Computed values

Sc<sub>6</sub>SnAs<sub>2</sub>Te<sub>3</sub> [No. 12] was studied in r2SCAN, where its energy of formation equals -1.34 eV per atom.
Within r2SCAN+rVV10, InSnSiN<sub>3</sub> [No. 9] is found to have an energy of formation of -0.36 eV per atom.
InSb-IV [Cmcm] was studied in r2SCAN+rVV10, where its energy of formation equals -0.07 eV per atom. Measurements on InSb (F-43m) find a formation enthalpy of -30.5 kJ/mol (298.15 K).
CoSnO<sub>4</sub> [No. 60] was studied in r2SCAN+U, where its energy of formation equals -1.39 eV per atom.
Within r2SCAN+rVV10, InAs<sub>2</sub>Se<sub>6</sub> [No. 15] is found to have an energy of formation of -0.15 eV per atom.
Within r2SCAN, ScZrNi<sub>4</sub>Al<sub>2</sub> [No. 187] is found to have an energy of formation of -0.62 eV per atom.
Cs<sub>2</sub>CaYbSb<sub>2</sub> [No. 115] was studied in r2SCAN+rVV10, where its energy of formation equals -0.99 eV per atom.
Within r2SCAN, MgTi<sub>3</sub>N [No. 221] is found to have an energy of formation of -0.78 eV per atom.
Within r2SCAN, Ni<sub>4</sub>Pd<sub>5</sub> [No. 71] is found to have an energy of formation of 0.01 eV per atom.
AgHI [No. 12] was studied in r2SCAN+rVV10, where its energy of formation equals -0.16 eV per atom.
Nb4InB2P [P-6m2] was studied in HSE06 (remark: doubtful: it includes the strain energy of another functional's geometry), where its energy of formation equals -0.77 eV per atom.
Within r2SCAN+rVV10, FrAuNpSe<sub>3</sub> [No. 63] is found to have an energy of formation of -1.28 eV per atom.
Within r2SCAN, Be<sub>2</sub>SeTe [No. 122] is found to have an energy of formation of -0.68 eV per atom.
Within PBEsol, Zr<sub>3</sub>NbMg<sub>2</sub>C<sub>2</sub> [No. 164] (P3m1 site ordering, fraction of unlike pairs = 0%) is found to have an energy of formation of -0.45 eV per atom.
LaSc2Rh9 [C2/m] was studied in TM (remark: doubtful: it includes the strain energy of another functional's geometry), where its energy of formation equals -0.46 eV per atom.
RhPt<sub>12</sub>Sb<sub>3</sub> [No. 123] was studied in r2SCAN, where its energy of formation equals -0.10 eV per atom.